Calculated properties

Pb₄Ti₂Ta₂O₁₃ in C222₁, #20 by HSE06 hybrid DFT => net magnetic moment 0.00 μB/formula unit
VTaO4 in P-4m2 by DFT (PBE) (remark: another spin order may be lower) => net magnetic moment 2.00 μB/formula unit